DFT results

When the (101) surface of ZnV4O11 (space group C2/m) is calculated with r²SCAN, the surface energy per unit area is 0.37 J m-2.

When the (111) facet of H1 N1 Sn2 Sr6 (space group Fm3̄m) is calculated with r²SCAN (remark: may be polar), the surface energy per unit area is 0.70 J m-2.

When the (001) surface of MgZr3N4 (space group I4/mmm) is calculated with r²SCAN, the surface energy per unit area is 1.46 J m-2.

We ran GGA-PBEsol on the (101̄) facet of Ni1 Os1 Sb6 (space group C2/m) (no spin) and found that its surface energy per unit area is 0.87 J m-2.

We ran r²SCAN on the (0001) facet of K2 Mg2 O7 Si2 (space group P3̄1m) (terminated by a half-occupied layer of K₂O, with Si beneath) and found that its surface energy per unit area is 1.12 J m-2.

We ran MACE-MPA-0 (machine-learned potential) on the (100) facet of Au1 Cu1 Ni2 (space group I4̄m2) (5.5 Å film) and found that its surface energy per unit area is 1.59 J m-2.

We ran GAM on the (100) surface of CdZn2Te3 (space group Cmc21) (19.7 Å film) (remark: doubtful: it includes the strain energy of another functional's geometry) and found that its surface energy per unit area is 0.14 J m-2.

We ran HSEsol on the (101̄1) facet of ZnGeO₃ ilmenite (16.5 Å film) (remark: doubtful: it includes the strain energy of another functional's geometry) and found that its surface energy per unit area is 1.59 J m-2.

We ran r²SCAN on the (001) surface of Rh7Bi4S4 (space group C2/m) (ending in half a plane of Rh over Rh and 2 S) and found that its surface energy per unit area is 0.55 J m-2.

We ran r²SCAN on the (141) facet of In1 Se1 Sn2 Te2 (space group Imm2) and found that its surface energy per unit area is 0.21 J m-2.

When the (100) surface of Sc3ZrN4 (space group Pm-3m) is calculated with r²SCAN, the surface energy per unit area is 1.47 J m-2.

When the (210) facet of rock-salt RbF (terminated by a half-occupied layer of RbF, with RbF beneath) is calculated with r²SCAN, the surface energy per unit area is 0.32 J m-2.

We ran GGA-PBEsol on the (112̄0) facet of C2 N1 Ta1 Zr2 (space group P3m1) (4.8 Å film) and found that its surface energy per unit area is 3.36 J m-2.

When the (010) surface of GaAl2As3 (space group Pmn21) (12.1 Å film) is calculated with r²SCAN, the surface energy per unit area is 0.85 J m-2.

We ran HSE on the (100) facet of Co2 Ga5 La1 (space group Immm) (6.0 Å film) (remark: doubtful: it includes the strain energy of another functional's geometry) and found that its surface energy per unit area is 1.40 J m-2.

When the (0001) facet of S2 Sb2 Se1 (space group R3̄m) is calculated with r²SCAN+rVV10, the surface energy per unit area is 0.15 J m-2.

We ran r²SCAN+SOC on the (110) facet of Mo1 N3 Ta2 (space group Pmc2₁) (8.2 Å film) (remark: doubtful: it includes the strain energy of another functional's geometry) and found that its surface energy per unit area is 2.32 J m-2.

We ran r²SCAN on the (10-10) surface of MnAl2Si (space group P63/mmc) (ending in half a plane of Si over MnAl2) and found that its surface energy per unit area is 1.46 J m-2.

We ran r²SCAN+U on the (311) surface of Pt2TiO6 (space group Pbcn) and found that its surface energy per unit area is 1.66 J m-2.

When the (112̄1) facet of B1 Co1 Ti1 (space group P6̄2m) (no spin) is calculated with r²SCAN, the surface energy per unit area is 2.93 J m-2.

We ran r²SCAN on the (001) facet of Ag2 Mg5 P4 (space group I4̄2m) and found that its surface energy per unit area is 0.76 J m-2.

When the (110) surface of LiMgPtAl (space group F-43m) is calculated with r²SCAN, the surface energy per unit area is 1.20 J m-2.

When the (101) facet of chalcopyrite CdSnP₂ is calculated with r²SCAN, the surface energy per unit area is 0.69 J m-2.

When the (11-1) surface of ZnI2Cl (space group C2) is calculated with r²SCAN (remark: may be polar), the surface energy per unit area is 0.22 J m-2.

We ran r²SCAN on the (111) surface of Heusler ScPd2Sn (space group Fm-3m) (ending in half a plane of Sn over Pd) and found that its surface energy per unit area is 1.41 J m-2.

When the (001) facet of Ag1 Sb1 Se1 (space group P1̄) is calculated with r²SCAN+rVV10, the surface energy per unit area is 0.45 J m-2.

We ran r²SCAN on the (101) surface of CuGaGe2P4 (space group I-42m) (remark: may be polar) and found that its surface energy per unit area is 1.02 J m-2.

When the (100) surface of LaRh5Si2 (space group Immm) is calculated with r²SCAN, the surface energy per unit area is 1.87 J m-2.

We ran r²SCAN on the (101̄4) facet of Hf1 N3 Ta1 (space group R3c) and found that its surface energy per unit area is 1.91 J m-2.

When the (110) facet of Bi2 O5 Te1 (space group Cm) is calculated with r²SCAN, the surface energy per unit area is 0.28 J m-2.

When the (110) surface of Cu8Sb (space group I4/mmm) (11.0 Å film) is calculated with PET-MAD-S 1.6 (machine-learned potential), the surface energy per unit area is 1.81 J m-2.

When the (110) facet of Al2 Cu1 Ni1 (space group Fm3̄m) (10.3 Å film) is calculated with r²SCAN, the surface energy per unit area is 1.46 J m-2.